Calculated properties

LiMnInF6 [P42nm] by r2SCAN+U → number of electrons in occupied 3d states per Mn atom 5.1, centroid of the occupied Mn 3d PDOS (E_VBM = 0) -1.70 eV, number of electrons in occupied 5s states per In atom 0.4, centroid of the occupied In 5s PDOS (E_VBM = 0) -6.87 eV, number of electrons in occupied 5p states per In atom 0.5, centroid of the occupied In 5p PDOS (E_VBM = 0) -5.29 eV
PtCuAuIn [I-4m2] by r2SCAN meta-GGA → number of electrons in occupied 5s states per In atom 1.2, centre of gravity of the occupied In 5s states with respect to the Fermi energy -6.83 eV, number of electrons in occupied 5p states per In atom 2.4, centre of gravity of the occupied In 5p states with respect to the Fermi energy -4.45 eV
Hf3TiPt4 [Pm] by r2SCAN meta-GGA → number of electrons in occupied 5d states per Hf atom 3.0, centre of gravity of the occupied Hf 5d states with respect to the Fermi energy -3.02 eV, number of electrons in occupied 3d states per Ti atom 2.8, centre of gravity of the occupied Ti 3d states with respect to the Fermi energy -2.14 eV, number of electrons in occupied 5d states per Pt atom 8.8, centre of gravity of the occupied Pt 5d states with respect to the Fermi energy -4.20 eV
YRu2IrB [P4/mmm] by r2SCAN meta-GGA → number of electrons in occupied 2p states per B atom 2.5, centre of gravity of the occupied B 2p states with respect to the Fermi energy -4.23 eV
Ba3SrFe2O9 [P-3m1] by r2SCAN+U → number of electrons in occupied 5p states per Ba atom 5.9, centroid of the occupied Ba 5p PDOS (E_VBM = 0) -10.55 eV, number of electrons in occupied 3d states per Fe atom 5.6, centroid of the occupied Fe 3d PDOS (E_VBM = 0) -5.53 eV, number of electrons in occupied 2p states per O atom 5.1, centroid of the occupied O 2p PDOS (E_VBM = 0) -2.03 eV
Ba2AgRhO6 [I4/m] by r2SCAN meta-GGA → number of electrons in occupied 4d states per Ag atom 9.3, centre of gravity of the occupied Ag 4d states with respect to the Fermi energy -3.63 eV, number of electrons in occupied 5p states per Ba atom 5.9, centre of gravity of the occupied Ba 5p states with respect to the Fermi energy -10.92 eV, number of electrons in occupied 4d states per Rh atom 6.5, centre of gravity of the occupied Rh 4d states with respect to the Fermi energy -4.80 eV
hexagonal elpasolite Cs2NaAlF6 [R-3m] by r2SCAN meta-GGA → number of electrons in occupied 5p states per Cs atom 5.9, centroid of the occupied Cs 5p PDOS (E_VBM = 0) -4.29 eV, number of electrons in occupied 3p states per Al atom 0.5, centroid of the occupied Al 3p PDOS (E_VBM = 0) -2.73 eV, number of electrons in occupied 2p states per F atom 5.8, centroid of the occupied F 2p PDOS (E_VBM = 0) -1.17 eV
La2Rh4Sb3 [Cmce] by r2SCAN meta-GGA → number of electrons in occupied 5d states per La atom 2.2, centre of gravity of the occupied La 5d states with respect to the Fermi energy -2.86 eV, number of electrons in occupied 4f states per La atom 0.2, centre of gravity of the occupied La 4f states with respect to the Fermi energy -2.01 eV, number of electrons in occupied 4d states per Rh atom 8.5, centre of gravity of the occupied Rh 4d states with respect to the Fermi energy -2.57 eV